Calculated properties

CuSbTeSe (R3m)
functional: DFT-PBEsol
cell volume (hexagonal axes, 12 atoms): 297.0 Å³

lanthanum polonide (Fm-3m, no. 225)
functional: DFT (r2SCAN)
cell volume: 293.7 Å³
number of formula units Z: 4

AuAgK2Se2 (C2/m, no. 12)
functional: hybrid DFT (HSE06)
cell volume: 368.5 Å³
number of atoms in the cell: 12

AlGa3N4 (Cm, no. 8)
functional: GFN1-xTB (tight binding)
cell volume: 204.8 Å³
number of formula units Z: 2
volume per atom: 12.80 Å³

LiNbO3-type zinc metatitanate
functional: PET-OMAD-S+D3(BJ) (machine-learned potential)
cell volume (hexagonal axes, 30 atoms): 300.0 Å³

Hg2Cd3Se3Te2 (Cm, no. 8)
functional: DFT-PBEsol
cell volume (20 atoms): 612.3 Å³

AgCuAu2Ge8P8 (P2, no. 3)
functional: PET-OMAD-S (machine-learned potential)
cell volume (Z = 1): 370.1 Å³

Ba2SrMoO6 (P21/c)
functional: DFT (r2SCAN)
cell volume (Z = 2): 315.6 Å³

AgTm6Te2 (P-62m, no. 189)
functional: DFT (r2SCAN)
cell volume: 235.3 Å³
number of formula units Z: 1
volume per atom: 26.15 Å³

PtPdSn (C2/m)
functional: PET-OMat-S (machine-learned potential)
cell volume (12 atoms): 210.9 Å³
volume per atom: 17.58 Å³

Lu2OSeF2 (R-3m)
functional: DFT (r2SCAN)
cell volume (hexagonal axes, Z = 6): 530.9 Å³

CoTi2 (I4/mcm, no. 140)
functional: DFT (LDA)
cell volume (Z = 4): 166.5 Å³

Ga2SrBaSi2 (Pmm2, no. 25)
functional: hybrid DFT (HSE06)
cell volume (6 atoms): 152.6 Å³

molybdenum
functional: DFT (LDA)
cell volume (2 atoms): 30.23 Å³
volume per atom: 15.11 Å³

PbSi7C8 (P3m1, no. 156)
functional: DFT (LDA)
cell volume (Z = 1): 176.7 Å³

Sn2GeSi (C222, no. 21)
functional: PET-MAD-S 1.6 (machine-learned potential)
cell volume: 180.8 Å³
number of formula units Z: 2